Calculated properties

formula & symmetry & theory & remark & result \\
\hline
CoIn5Yb & #123 & r2SCAN & - & DOS at the Fermi level 0.35 per eV per atom \\
SiBCaOxNy glass (Si:B:Ca = 60:25:15, O:N = 87:13) & - & r2SCAN & a learned potential made the glass & low-frequency dielectric constant 6.053 \\